Calculated properties

Within DFT-r2SCAN, Os3TaO8 in No. 71 is found to have a unit cell volume (Z = 2) of 264.2 Å³.
Hf4Ni7Sn6 in Im-3m was studied in DFT-PBE, where its unit cell volume (Z = 2) equals 583.8 Å³.
Within DFT-HSE06, Ti2CoRuPt2Al2 in No. 21 is found to have a conventional cell volume of 226.4 Å³ and a number of atoms in the cell of 16.
Zr4GaN2S in No. 187 was studied in vdW-DF3-opt1, where its volume of the unit cell equals 122.3 Å³ and its number of formula units Z equals 1.
Within DFT-PBEsol, ZnTe in No. 62 is found to have a volume of the conventional unit cell of 234.5 Å³ and a number of atoms in the cell of 8.
CrRh3O6 in No. 146 was studied in DFT-HSE06, where its conventional cell volume (hexagonal axes, 30 atoms) equals 306.9 Å³.
Within DFT-r2SCAN, RaCdP2O7 in No. 2 is found to have a volume of the unit cell of 310.2 Å³, a number of atoms in the cell of 22 and a volume per atom of 14.10 Å³.
Within DFT-r2SCAN, Hf2MnCo3 in No. 166 (remark: doubtful) is found to have a unit cell volume (hexagonal axes) of 252.9 Å³ and a number of formula units Z of 3.
Ca4Ga2As2S3 in No. 187 was studied in DFT-r2SCAN, where its unit-cell volume equals 255.4 Å³ and its number of atoms in the cell equals 11.
Within PBE+D3, ZnCd3P8 in No. 21 is found to have a volume of the unit cell of 514.1 Å³ and a number of formula units Z of 2.
K2NbO2F3 in No. 62 was studied in DFT-r2SCAN, where its unit cell volume equals 514.2 Å³, its number of formula units Z equals 4 and its volume per atom equals 16.07 Å³.
Zn3Te2Br2 in No. 8 was studied in r2SCAN+rVV10, where its conventional cell volume equals 817.9 Å³ and its number of formula units Z equals 4.
Within r2SCAN+U, KCeF4 in No. 141 is found to have a cell volume of 400.8 Å³, a number of atoms in the cell of 24 and a volume per atom of 16.70 Å³.
Within DFT-r2SCAN, Sn3Ge3Se5Te in No. 99 is found to have a volume of the conventional unit cell of 314.3 Å³, a number of atoms in the cell of 12 and a volume per atom of 26.20 Å³.
Hf2ZrSe6 in No. 8 was studied in DFT-PBEsol, where its unit-cell volume (18 atoms) equals 441.0 Å³ and its volume per atom equals 24.50 Å³.
Within rev-vdW-DF2, AlBP2 in P3m1 is found to have a conventional cell volume of 128.5 Å³ and a number of atoms in the cell of 8.
InAl5NSb5 in No. 156 was studied in MACE-MPA-0 (machine-learned potential), where its cell volume (Z = 1) equals 330.9 Å³ and its volume per atom equals 27.58 Å³.
MgHgZn2S4 in No. 6 was studied in DFT-PBEsol, where its cell volume equals 171.9 Å³ and its number of formula units Z equals 1.
Ag9In2Ga in P2/m was studied in DFT-PBEsol, where its unit cell volume (12 atoms) equals 207.6 Å³ and its volume per atom equals 17.30 Å³.
Within PET-OMat-S (machine-learned potential), HfTiIr4Zn2 in I-4m2 is found to have a unit cell volume of 483.7 Å³, a number of formula units Z of 4 and a volume per atom of 15.12 Å³.
SiCl2 in No. 62 was studied in rev-vdW-DF2, where its unit cell volume equals 325.7 Å³ and its number of atoms in the cell equals 12.
Ru4Ga3Ge4 in No. 116 was studied in DFT-r2SCAN, where its volume of the unit cell (Z = 4) equals 653.0 Å³.
CrCo3S4 in P-43m was studied in optB88-vdW, where its cell volume (Z = 1) equals 134.6 Å³ and its volume per atom equals 16.82 Å³.
Within PBEsol+U, HgBe7S6Se2 in No. 156 is found to have a unit-cell volume (16 atoms) of 255.8 Å³.
Na4Cu2Se3 in No. 139 was studied in DFT-HSE06, where its unit cell volume equals 399.2 Å³ and its number of formula units Z equals 2.
Nb3W2Mo3 in Immm was studied in DFT-HSE06, where its unit cell volume equals 260.5 Å³ and its number of formula units Z equals 2.
Within GFN1-xTB (tight binding), Ru6Ir in No. 164 is found to have a cell volume of 199.2 Å³ and a number of formula units Z of 2.
Within MACE-MPA-0 (machine-learned potential), YCuSb2 in No. 129 is found to have a unit cell volume (8 atoms) of 184.3 Å³ and a volume per atom of 23.04 Å³.
Na2ScAsSe2S2 in No. 10 was studied in optPBE-vdW, where its volume of the unit cell equals 177.3 Å³ and its number of formula units Z equals 1.
Within DFT-PBEsol, Fe3Al4Si in P4/mmm is found to have a volume of the unit cell of 94.96 Å³ and a number of atoms in the cell of 8.
A15 V3Pb in No. 223 was studied in PET-OMat-S (machine-learned potential), where its unit cell volume (8 atoms) equals 127.0 Å³.
Within PET-OMat (a learned potential that was trained on PBE), at its own relaxed structure and not DFT's, Ni2TiSn in Fm-3m is found to have a unit-cell volume (16 atoms) of 228.5 Å³.